Task: estimate the PBEsol+DMFT result for Nb2NiSe6 (C2/m, #12).
Answer: electronic heat capacity coefficient γ 6.039 mJ/(mol K²)

Task: estimate the r2SCAN meta-GGA result for PdIrHf2 (Fm-3m, #225).
Answer: energy above hull 54 meV/atom, cohesive energy 6.82 eV/atom, states at Fermi level 0.76 per eV per atom, unenhanced Sommerfeld coefficient 7.16 mJ/(mol K²), density 15.37 g/cm³ and formation energy with spin-orbit coupling -0.842 eV/atom

Task: estimate the r2SCAN+rVV10 result for ordered ZrSe1.5S0.5 (Pmn21, #31).
Answer: vibrational entropy (50 K) 11.4 J/(mol K), vibrational entropy (100 K) 35.4 J/(mol K), vibrational entropy (200 K) 75.6 J/(mol K), vibrational entropy (298 K) 102.9 J/(mol K), vibrational entropy (600 K) 153.3 J/(mol K) and vibrational entropy (1000 K) 191.1 J/(mol K)

Q: What does r2SCAN+rVV10 give for amorphous indium tin zinc oxide (In0.54Sn0.25Zn0.21O1.52) (remark: a learned potential made the glass)?
A: The vibrational entropy at 300 K is 2.65 k_B per atom and the zero-point energy is 61.8 meV/atom.

Experimentally, CdSO4 (orthorhombic, Pmn21) at ambient pressure has a heat capacity of 99.6 J/(mol K) and a standard entropy of 123 J/(mol K) (298 K).
Task: estimate the r2SCAN meta-GGA result for α-cadmium(II) sulfate (CdSO4) (at 4 GPa).
Answer: lowest optical phonon at the zone centre (negative if imaginary) 65.12 cm⁻¹, mean linear thermal expansion coefficient at 300 K 8.930 10⁻⁶/K, mean Grüneisen parameter at 300 K 1.123, heat capacity at constant pressure at 300 K 100.02 J/(mol K) and entropy at 298.15 K 117.96 J/(mol K)

Task: estimate the r2SCAN meta-GGA result for HgCu2SiSe3S (Cm, #8).
Answer: isochoric heat capacity (50 K) 72.0 J/(mol K), isochoric heat capacity (100 K) 127.2 J/(mol K), isochoric heat capacity (200 K) 170.4 J/(mol K), isochoric heat capacity (298 K) 184.8 J/(mol K), isochoric heat capacity (600 K) 195.2 J/(mol K) and isochoric heat capacity (1000 K) 198.4 J/(mol K)

Q: What does r2SCAN+rVV10 give for RhAuBi6 (R-3)?
A: The energy above hull is 81 meV/atom, the cohesive energy is 3.12 eV/atom, the states at Fermi level is 0.49 per eV per atom, the unenhanced Sommerfeld coefficient is 9.36 mJ/(mol K²), the density is 11.53 g/cm³ and the formation energy with spin-orbit coupling is 0.017 eV/atom.

Task: estimate the r2SCAN+rVV10 result for SmRbTe2 (R-3m, #166).
Answer: isochoric heat capacity (50 K) 59.2 J/(mol K), isochoric heat capacity (100 K) 86.0 J/(mol K), isochoric heat capacity (200 K) 96.0 J/(mol K), isochoric heat capacity (298 K) 98.0 J/(mol K), isochoric heat capacity (600 K) 99.2 J/(mol K) and isochoric heat capacity (1000 K) 99.6 J/(mol K)

Q: What does r2SCAN meta-GGA give for Ta2MnRu (Fm-3m)?
A: The energy above hull is 63 meV/atom, the cohesive energy is 6.58 eV/atom, the states at Fermi level is 0.71 per eV per atom, the unenhanced Sommerfeld coefficient is 6.68 mJ/(mol K²), the density is 14.39 g/cm³ and the formation energy with spin-orbit coupling is -0.238 eV/atom.

Q: What does r2SCAN meta-GGA give for Pt5CaSi2 (Immm, #71)?
A: The energy above hull is 48 meV/atom, the cohesive energy is 5.86 eV/atom, the states at Fermi level is 0.31 per eV per atom, the unenhanced Sommerfeld coefficient is 5.84 mJ/(mol K²), the density is 13.43 g/cm³ and the formation energy with spin-orbit coupling is -0.856 eV/atom.

Q: What does r2SCAN+rVV10 give for Ga2InAs3 (Cc, #9)?
A: The isochoric heat capacity (50 K) is 45.0 J/(mol K), the isochoric heat capacity (100 K) is 92.4 J/(mol K), the isochoric heat capacity (200 K) is 129.6 J/(mol K), the isochoric heat capacity (298 K) is 139.8 J/(mol K), the isochoric heat capacity (600 K) is 147.0 J/(mol K) and the isochoric heat capacity (1000 K) is 148.8 J/(mol K).

Task: estimate the r2SCAN meta-GGA result for HgPd3 (I4/mmm, #139).
Answer: energy above hull 0.0 meV/atom, cohesive energy 3.36 eV/atom, states at Fermi level 0.56 per eV per atom, unenhanced Sommerfeld coefficient 5.28 mJ/(mol K²), density 13.39 g/cm³ and formation energy with spin-orbit coupling -0.193 eV/atom

Task: estimate the r2SCAN meta-GGA result for ZnTa4C3 (P63/mmc, #194).
Answer: energy above hull 21 meV/atom, cohesive energy 7.62 eV/atom, states at Fermi level 0.08 per eV per atom, unenhanced Sommerfeld coefficient 1.44 mJ/(mol K²), density 13.53 g/cm³ and formation energy with spin-orbit coupling -0.602 eV/atom

Task: estimate the r2SCAN meta-GGA result for InMg2Ca (F-43m, #216).
Answer: energy above hull 52 meV/atom, cohesive energy 2.24 eV/atom, states at Fermi level 0.30 per eV per atom, unenhanced Sommerfeld coefficient 2.84 mJ/(mol K²) and density 3.40 g/cm³

Task: estimate the PBEsol+DMFT result for Rh2LaO6 (P-31m, #162) (-2.4% (10-10) biaxial strain).
Answer: electronic heat capacity coefficient γ 48.735 mJ/(mol K²)

Q: What does PBEsol+DMFT give for the (100) surface of LaRhNiSnSb (P4/nmm) (6.6 Å film)?
A: The electronic heat capacity coefficient γ is 9.680 mJ/(mol K²).

Task: estimate the r2SCAN meta-GGA result for Sc3Ag4Ge2 (P-62m).
Answer: energy above hull 38 meV/atom, cohesive energy 3.96 eV/atom, states at Fermi level 0.39 per eV per atom, unenhanced Sommerfeld coefficient 8.28 mJ/(mol K²) and density 7.00 g/cm³

Q: What does r2SCAN meta-GGA give for GaAuYLa (F-43m, #216)?
A: The energy above hull is 115 meV/atom, the cohesive energy is 4.30 eV/atom, the states at Fermi level is 0.50 per eV per atom, the unenhanced Sommerfeld coefficient is 4.68 mJ/(mol K²), the density is 8.11 g/cm³ and the formation energy with spin-orbit coupling is -0.724 eV/atom.

Task: estimate the PBEsol+DMFT result for Ta3Fe (Pm-3n).
Answer: electronic heat capacity coefficient γ 8.580 mJ/(mol K²)

Task: estimate the r2SCAN meta-GGA result for In2Au8Mg (C2/m, #12).
Answer: energy above hull 24 meV/atom, cohesive energy 3.31 eV/atom, states at Fermi level 0.25 per eV per atom, unenhanced Sommerfeld coefficient 6.4 mJ/(mol K²), density 15.14 g/cm³ and formation energy with spin-orbit coupling -0.232 eV/atom

Task: estimate the r2SCAN+rVV10 result for a-AlSiBOx (Al:Si:B = 53:29:18) (remark: a learned potential made the glass).
Answer: vibrational entropy at 300 K 1.62 k_B per atom and zero-point energy 102 meV/atom

Q: What does r2SCAN meta-GGA give for SnZn5Zr6 (Immm, #71)?
A: The energy above hull is 76 meV/atom, the cohesive energy is 4.06 eV/atom, the states at Fermi level is 0.71 per eV per atom, the unenhanced Sommerfeld coefficient is 20.0 mJ/(mol K²), the density is 7.25 g/cm³ and the formation energy with spin-orbit coupling is -0.331 eV/atom.

Task: estimate the PBEsol+DMFT result for MnLaNP (P4/nmm, #129) (+1.5% (001) biaxial strain).
Answer: electronic heat capacity coefficient γ 14.348 mJ/(mol K²)

Task: estimate the r2SCAN meta-GGA result for W3PaTl2O12 (R-3m, #166).
Answer: energy above hull 52 meV/atom, cohesive energy 6.17 eV/atom, states at Fermi level 0.27 per eV per atom, unenhanced Sommerfeld coefficient 11.3 mJ/(mol K²), density 7.77 g/cm³ and formation energy with spin-orbit coupling -2.344 eV/atom

Q: What does r2SCAN meta-GGA give for solid Pt13In9?
A: The volume change on forming from the elements is -10.60 %, the heat of formation is -1120.9 kJ/mol, the energy above competing phases is 117.3 kJ/mol, the Young's modulus is 126.200 GPa, the bulk modulus is 167.5 GPa and the shear modulus is 45.9 GPa.

Task: estimate the PBEsol+DMFT result for RuWNb2O8 (Cmmm, #65).
Answer: electronic heat capacity coefficient γ 14.74 mJ/(mol K²)

Task: estimate the PBEsol+DMFT result for the (110) surface of CoIr4 (I4/m, #87) (film thickness 8.4 Å).
Answer: electronic heat capacity coefficient γ 29.455 mJ/(mol K²)

Task: estimate the r2SCAN meta-GGA result for Pd2Pt6Zn (P42/mnm).
Answer: energy above hull 4 meV/atom, cohesive energy 5.06 eV/atom, states at Fermi level 0.93 per eV per atom, unenhanced Sommerfeld coefficient 19.62 mJ/(mol K²), density 17.88 g/cm³ and formation energy with spin-orbit coupling -0.186 eV/atom

Task: estimate the r2SCAN meta-GGA result for Ir5Al6 (Immm).
Answer: energy above hull 8 meV/atom, cohesive energy 6.18 eV/atom, states at Fermi level 0.23 per eV per atom, unenhanced Sommerfeld coefficient 6.1 mJ/(mol K²), density 11.88 g/cm³ and formation energy with spin-orbit coupling -0.961 eV/atom

Task: estimate the r2SCAN meta-GGA result for Mn4PdS8 (C2/m).
Answer: energy above hull 39 meV/atom, cohesive energy 3.87 eV/atom, states at Fermi level 0.31 per eV per atom, unenhanced Sommerfeld coefficient 9.5 mJ/(mol K²) and density 4.17 g/cm³

Task: estimate the PBEsol+DMFT result for Au2PtTi3 (P4/mmm, #123).
Answer: electronic heat capacity coefficient γ 31.584 mJ/(mol K²)

Q: What does PBEsol+DMFT give for TiZr4ScSi4 (P4/m, #83)?
A: The electronic heat capacity coefficient γ is 30.15 mJ/(mol K²).